Q: What does vdW-DF3-opt1 give for Na$_2$LiAs [P6$_3$/mmc, #194]?
A: The volume of the conventional unit cell (Z = 2) is 169.2 Å³.